[DFT (r2SCAN)] W5Ru3 [P4/mmm]: unit cell volume = 122.1 Å³, number of formula units Z = 1
[DFT (PBE)] Ta3AlCN3 [Pmm2]: unit cell volume (8 atoms) = 83.70 Å³
[DFT (r2SCAN)] Li2Cu2Mg2PH4Br9 [P1]: unit cell volume = 473.2 Å³, number of formula units Z = 1
[r²SCAN+U+rVV10] Tl3CuBr6 [P21/c]: unit cell volume = 586.8 Å³, number of formula units Z = 2, volume per atom = 29.34 Å³
[DFT (LDA)] Na4Ta3NbO12 [Im-3m]: unit cell volume (40 atoms) = 481.2 Å³
[MACE-MPA-0 (machine-learned potential)] TiTaSi2 [Immm]: unit cell volume = 120.8 Å³, number of formula units Z = 2
[rigid-ion Morse (force field)] alpha-quartz GeO2: unit cell volume = 149.6 Å³, number of formula units Z = 3, volume per atom = 16.62 Å³
[SevenNet-0 (machine-learned potential)] Ca3Ru2O7 [I4/mmm]: unit cell volume (24 atoms) = 303.9 Å³, volume per atom = 12.66 Å³
[SevenNet-0 (machine-learned potential)] scotlandite (PbSO3): unit cell volume = 155.3 Å³, number of formula units Z = 2
[DFT (LDA)] CdZn2TeSe2 [Cm]: unit cell volume = 304.6 Å³, number of atoms in the cell = 12
[DFT (PBEsol)] Sc4Pt3In [R-3m]: unit cell volume (hexagonal axes) = 439.8 Å³, number of formula units Z = 3, volume per atom = 18.33 Å³
[DFT (LDA)] NiAg3 [I4/mmm]: unit cell volume = 116.2 Å³, number of atoms in the cell = 8